Q: What does DFT-HSE06 give for Ni₂Co₃Pd in P-6m2 (remark: doubtful: the run may have ended in a false, metastable or unconverged electronic or spin state)?
A: The volume of the conventional unit cell (Z = 1) is 71.90 Å³.